Computed values

Formula	Space group	Theory	Interband imaginary permittivity ε″ at 3 eV	Interband imaginary permittivity ε″ at 5 eV
La3Cu2AgIn3	P-62m	DFT (r2SCAN)	11	6.3